Calculated properties

- orthorhombic IrPd5Al6 (Immm, No. 71): r²SCAN average QTAIM atomic volume of Ir 27.0 Å^3, average QTAIM atomic volume of Pd 21.2 Å^3, average QTAIM atomic volume of Al 6.0 Å^3
- Sc2CrRe3 (R-3m): r²SCAN resistivity–mean free path product along the worst axis 56.4 ×10⁻¹⁶ Ω m²
- monoclinic CrTeSe (P21/m, No. 11): r2SCAN+rVV10 atomic volume 23.2 Å3/atom
- orthorhombic La2InTe (Cmcm, No. 63): GGA-PBEsol atomic volume 32.3 Å3/atom
- tetragonal AgCu2SbS4 (I-42m, No. 121): r²SCAN directionally averaged linear thermal expansion coefficient αL at 100 K 5.0 ppm/K, directionally averaged linear thermal expansion coefficient αL at 200 K 9.3 ppm/K, directionally averaged linear thermal expansion coefficient αL at room temperature 10.6 ppm/K, directionally averaged linear thermal expansion coefficient αL at 400 K 11.2 ppm/K, directionally averaged linear thermal expansion coefficient αL at 500 K 11.5 ppm/K, directionally averaged linear thermal expansion coefficient αL at 700 K 11.7 ppm/K
- Ti4P3 in contact with 3C-SiC(100): r²SCAN interface energy per unit area 2.45 J/m^2
- monoclinic Mn(H2PO4)2·2H2O (P21/c, No. 14): r2SCAN+U+rVV10 rigidity modulus 23.5 GPa, elastic modulus 60.8 GPa, Poisson's coefficient ν 0.29, density 2.47 g/cm³, K 42.7 GPa, A^U 0.90; vs expt.: density = 2.4 g/cm³
- ordered inverse spinel magnesium gallate (P4122, No. 91), missing Mg atom (V_Mg): r2SCAN with HSE06 band edges zero-phonon energy for electron capture at a centre of charge -1 2.42 eV, E_rel (e⁻ capture at q = -1) 1.20 eV, ⟨ħω⟩ (e⁻ capture, initial q = -1) 59 meV, lower bound on the HR factor for electron capture at charge -1 20.3, classical CC-diagram barrier to nonradiative electron trapping by a defect of charge -1 0.31 eV, emission maximum assuming radiative electron capture by a center of charge -1 1.22 eV
- Hf3RuN4 (Cmmm): GGA-PBEsol atomic volume 11.2 Å3/atom
- orthorhombic Ti4Fe3Co (Pmmm, No. 47): r²SCAN resistivity–mean free path product along the worst axis 14.9 ×10⁻¹⁶ Ω m², spin polarization P of the electric current 37 %
- orthorhombic Sc6IrPt5 (Cmmm, No. 65): r²SCAN plasma energy ħω_p 6.47 eV, square root of the mean-square Fermi velocity 7.38 ×10⁵ m/s, λ × ρ0 8.90 ×10⁻¹⁶ Ω m², minimum unscreened plasma frequency 6.36 eV, maximum plasma energy ħω_p 6.56 eV, ρλ product along the best axis 8.79 ×10⁻¹⁶ Ω m²
- rhombohedral potassium niobium oxide, +2% (10-10) biaxial strain: GGA-PBEsol strain energy per atom 5.811 meV per atom, mean in-plane normal stress in the tension-positive convention 3.815 GPa